VASP (PBEsol) gives WS2, doped with 10^17 cm⁻³ Nb, grown at 900 °C with anion share 0 a decimal logarithm of the hole number density per cubic centimetre of 16.80, a common logarithm of the solubility per cubic centimeter of 20.20 and a chemical potential excess over saturation of -1.14 eV.